Simulation summary

crystal  space group  method  result
CaLa2Cu2O7  I4/mmm  HSE  theoretical minimum vertical gap between the valence and conduction bands 2.14 eV
Ra3Co2H12  P-3m1  r²SCAN  energy above the convex hull 0.0 meV per atom; cohesive energy 2.91 eV per atom; mass per unit volume 5.83 g/cm^3; formation energy with SOC -0.443 eV per atom
PdPt9In2  P4/mmm  r²SCAN  Pd 4d partial density of states at the Fermi level per eV per Pd atom 0.99; Pt 5d partial density of states at the Fermi level per eV per Pt atom 1.06; In 5s partial density of states at the Fermi level per eV per In atom 0.11; In 5p partial density of states at the Fermi level per eV per In atom 0.11
TiNiC  P-62m  GGA-PBEsol  density of states N(E) averaged over approximately EF ± 0.2 eV 0.403 states/eV per atom; G_VRH 144.5 GPa; modulus of elasticity (Hill average) 369.7 GPa; second-order elastic constant C11 461.6 GPa; second-order elastic constant C12 186.0 GPa; second-order elastic constant C13 195.3 GPa